- KCuTe in P63/mmc: r2SCAN+rVV10 band gap pressure coefficient 115 meV/GPa, computed hydrostatic deformation potential of the gap (dE_g/dlnV) -3.49 eV, computed direct-gap volume deformation potential aV -3.49 eV, hydrostatic bulk modulus 30.5 GPa
- Ta3NbRu3Co in Amm2: DFT (PBEsol) formation energy per atom -0.24 eV per atom
- amorphous Ge49Te28Se23: r2SCAN+rVV10 (remark: a learned potential made the glass; this method failed its lab check; its conductivities tend to be low) harmonic Allen-Feldman heat conductivity at room temperature 0.183 W/m-K, thermal diffusivity D at room temperature 0.131 mm²/s
- PrPdSn in Pnma: r2SCAN meta-GGA (remark: 4f moments left out) magnetic moment 0.00 Bohr magnetons per atom
- NiPdPt2O6 in Cmmm: r2SCAN+U and HSE06 εs 10.8
- LiBSe2O8 in P-4: HSE06 hybrid DFT computed band gap 6.05 eV
- Zr3Ru2Au in P4/mmm: r2SCAN meta-GGA D(EF) 0.60 per eV per atom
- In2BiSb in P2/m: r2SCAN+rVV10 mass per unit volume 6.70 g/cm^3, E_coh 2.71 eV per atom, electronic DOS g(EF) 0.029 per eV per atom
- ZnGa4As4S in R3m, As vacancy (V_{As}), site 3a at 0 0 0.95, in the growth that favours it most: r2SCAN with HSE06 band edges (remark: further charges may be stable) E_form (EF at midgap) 2.51 eV
- Sc5Cu2Bi in I4/mcm: r2SCAN meta-GGA mean Bader atomic volume of scandium 14.0 Å³, mean Bader atomic volume of copper 27.6 Å³, mean Bader atomic volume of bismuth 41.0 Å³
- C5H12ClN3O2 in P21: r2SCAN+rVV10 electron effective mass for density of states calculations 6.5 m₀, effective conduction band density of states (300 K) 4.2e+20 cm^-3, energy offset of the second conduction band from the first 0.21 eV, mh* 8.3 m₀, mdh* 12 m₀, hole effective density of states (Nv) at room temperature 1e+21 cm^-3
- YPdPt2Ga2 in P-3m1: r2SCAN meta-GGA σ_abs/V for a small spherical nanoparticle in water at λ = 400–700 nm 23 μm²/μm³, σ_abs/V for a small spherical nanoparticle in water at λ = 700–1350 nm 4.7 μm²/μm³
- La4N3S in R-3m: r2SCAN meta-GGA formation energy per atom -1.78 eV per atom
- YRh4Zn3 in P4/mmm: r2SCAN meta-GGA ε2 at 3 eV excluding the intraband (Drude) term 14, ε2 at 5 eV excluding the intraband (Drude) term 7.0
- Ba5Sr4Ca3 in P-1: r2SCAN meta-GGA d ln M/d ln V 0.26, hydrostatic bulk modulus 10.8 GPa
- monoclinic hafnium dioxide, H–N complex (H_{i}–N_{O}): r2SCAN meta-GGA (remark: the host may rearrange around N_O–H_i(+5); N_O–H_i(+5) may not be converged) metastable (5+/4+) charge transition level above the VBM 0.37 eV